Crystal, Symmetry, Theory, Atomic volume [Å³ per atom]
orthorhombic IrCu2, #71, MACE-MPA-0 (machine-learned potential), 12.9